{"compound": "YGaN2", "space_group": "P-4m2", "system": "-0.75% biaxial strain in the (110) plane", "method": "LAK", "hole mass (harmonic mean over directions) [m_e]": 1.489, "energy relative to the unstrained cell [meV/atom]": 0.664, "mean in-plane stress, positive in tension [GPa]": -0.921}
{"compound": "Mg2Zn3O5", "space_group": "R3m", "system": "neutral magnesium-site vacancy (VMg) (site 1 of 2), 30 atoms/cell", "method": "DFT-PBE", "mean outward shift of the defect site's first shell of neighbours [Å]": 0.295, "largest shift of a host atom [Å]": 0.325}
{"compound": "ZrSiC2", "space_group": "P63mc", "method": "DFT-PBE", "theoretical band gap [eV]": 0.8}
{"compound": "AlB2-type YB2", "space_group": "P6/mmm", "method": "DFT-PBEsol", "density of states within about 0.4 eV of the Fermi level [states/eV per atom]": 0.344, "shear modulus (Hill average) [GPa]": 160.3, "Young's modulus (Hill average) [GPa]": 367.3, "elastic constant C11 [GPa]": 381.3, "elastic constant C12 [GPa]": 47.55, "elastic constant C13 [GPa]": 87.20}